DFT results

| Formula | Symmetry | System | Functional | Remark | Result |
|---|---|---|---|---|---|
| BaZrO3 | I4/mcm, #140 | - | r2SCAN | - | hydrostatic bulk modulus 160 GPa |
| Gd2Cr2C3 | C2/m, #12 | - | r2SCAN | - | bulk modulus 146 GPa |
| foordite SnNb2O6(100) covered by cubic ZnS(110) | - | - | r²SCAN+rVV10 | - | work of separation 0.376 J/m²; shortest distance across 1.98 Å; interface dipole 1.47 eV |
| Ti8FeAg3 | P4/mmm | - | r2SCAN | - | interband ε2 (3 eV) 15; interband ε2 (5 eV) 6.8 |
| CdAs2 | I4122, #98 | arsenic-site tin | r²SCAN+rVV10 with HSE06 band edges | further charges may be stable | unpaired electrons (charge 0) 1; unpaired electrons (charge -1) 0.00 |
| non-crystalline Ge35S65 (at.%) | - | - | r²SCAN+rVV10 | a learned potential made the glass; its conductivities tend to be high | Cahill-Pohl minimum thermal conductivity at 300 K 0.36 W/(m K); Cahill-Pohl minimum thermal conductivity at high temperature 0.37 W/(m K); longitudinal speed of sound 2.88 km/s; transverse speed of sound 1.63 km/s |
| Mg2Pd3Sn | Cmmm, #65 | - | r2SCAN | metallic, and in good metals electrons carry most of the heat | bulk over shear modulus 3.13; longitudinal sound speed 4.48 km/s; transverse sound speed 2.12 km/s; mean sound speed 2.39 km/s; Debye temperature 279 K; minimum lattice thermal conductivity 0.75 W/(m K) |
| RbAgCdSe2 | Cmme, #67 | - | r²SCAN+rVV10 | - | electrons per atom (filled shells, Rb 4p) 6.0; band centre from the valence band top (filled shells, Rb 4p) -10.96 eV; electrons per atom (filled shells, Ag 4d) 9.8; band centre from the valence band top (filled shells, Ag 4d) -3.53 eV; electrons per atom (filled shells, Cd 4d) 10; band centre from the valence band top (filled shells, Cd 4d) -8.16 eV |